Rb2Zr2O5 (rubidium zirconium oxide) in P4/mmm, No. 123 by SevenNet-l3i5 (machine-learned potential) → volume of the conventional unit cell (9 atoms) 156.1 Å³, volume per atom 17.35 Å³
SiWO5 in I4mm, No. 107 by PBE → volume of the conventional unit cell 208.5 Å³, number of atoms in the cell 14
AlB3As4 in C2/m, No. 12 by GFN1-xTB (tight binding) → volume of the conventional unit cell 461.7 Å³, number of atoms in the cell 32
ordered Ga0.5Al0.5As in Pmc2_1, No. 26 by MACE-MPA-0 (machine-learned potential) → volume of the conventional unit cell (8 atoms) 189.2 Å³
BaPdSe in Cmcm by r2SCAN → volume of the conventional unit cell (12 atoms) 308.6 Å³
CdZnSnGeO6 in R3, No. 146 by PBEsol → volume of the conventional unit cell (hexagonal axes) 343.4 Å³, number of formula units Z 3, volume per atom 11.45 Å³
CsPd2F6 (cesium palladium fluoride) in Fd-3m, No. 227 by r2SCAN → volume of the conventional unit cell (72 atoms) 1254 Å³
Mg2GeO4 in R-3, No. 148 by PBEsol → volume of the conventional unit cell (hexagonal axes, 126 atoms) 1692 Å³
Zn2GaSiAs4 in I-42m, No. 121 by r2SCAN → volume of the conventional unit cell 350.2 Å³, number of formula units Z 2
ScGaAlN3 (scandium gallium aluminum nitride) in P3m1, No. 156 by PET-OMAD-S (machine-learned potential) → volume of the conventional unit cell (6 atoms) 57.79 Å³, volume per atom 9.631 Å³
Ru2TaSi in I4/mmm by r2SCAN → volume of the conventional unit cell 113.4 Å³, number of formula units Z 2
RbC6F in P-3m1 by r2SCAN+rVV10 → volume of the conventional unit cell (Z = 2) 204.6 Å³
Hf3ZrSn2 in P-4m2 by r2SCAN → volume of the conventional unit cell 134.9 Å³, number of formula units Z 1
KW4N6 in Pmm2 by r2SCAN → volume of the conventional unit cell 279.8 Å³, number of formula units Z 2
intermetallic Pd2CuBi in P-6m2, No. 187 by PW91 → volume of the conventional unit cell 80.35 Å³, number of atoms in the cell 4, volume per atom 20.09 Å³
YLuVAsO8 in I-4m2 by r2SCAN → volume of the conventional unit cell (Z = 2) 310.5 Å³
intermetallic CoCu7Be8 in Pm-3m, No. 221 by r2SCAN → volume of the conventional unit cell 151.4 Å³, number of formula units Z 1
BaHf(PO4)2 in P-3m1 by r2SCAN → volume of the conventional unit cell (12 atoms) 180.4 Å³
intermetallic Fe13Mn3 in P4/mmm, No. 123 by PET-OMat-S (machine-learned potential) → volume of the conventional unit cell 180.0 Å³, number of formula units Z 1
AgCrP2Se6 in P-31c, No. 163 by r2SCAN+rVV10 → volume of the conventional unit cell (20 atoms) 467.0 Å³
MgAl2Se4 (magnesium aluminum selenide) in R-3m, No. 166 by r2SCAN+rVV10 → volume of the conventional unit cell (hexagonal axes, Z = 3) 503.2 Å³
Rb2NaLiTe2 in P-4m2 by PET-OMat-S (machine-learned potential) → volume of the conventional unit cell (6 atoms) 215.5 Å³
Nd3Ni2TaO9 (neodymium nickel tantalum oxide) in P2_1/c, No. 14 by r2SCAN+U → volume of the conventional unit cell 737.4 Å³, number of atoms in the cell 60
BeZnSeTe in P3m1, No. 156 by PET-MAD-S 1.6 (machine-learned potential) → volume of the conventional unit cell 91.49 Å³, number of formula units Z 1
WNbSi2P2 in P4mm by PET-MAD-S 1.6 (machine-learned potential) → volume of the conventional unit cell (Z = 1) 87.83 Å³
LaMoO5 in P-1 by r2SCAN → volume of the conventional unit cell (Z = 4) 367.9 Å³
AgIn3Sb2Te2 in P-4m2, No. 115 by BLYP → volume of the conventional unit cell (8 atoms) 308.3 Å³
intermetallic TiMoCo in Ima2, No. 46 by LDA → volume of the conventional unit cell 160.7 Å³, number of formula units Z 4
Na7SbO6 in R3, No. 146 by r2SCAN → volume of the conventional unit cell (hexagonal axes, 42 atoms) 542.8 Å³
CrNb2O6 (chromium niobium oxide) in P4_2/mnm, No. 136 by r2SCANh → volume of the conventional unit cell 198.9 Å³, number of formula units Z 2
intermetallic LaMg4Ir2 in P4_2/mnm, No. 136 by r2SCAN → volume of the conventional unit cell (14 atoms) 285.0 Å³, volume per atom 20.36 Å³
PtSi2As4 in R-3 by r2SCAN+rVV10 → volume of the conventional unit cell (hexagonal axes, Z = 24) 3518 Å³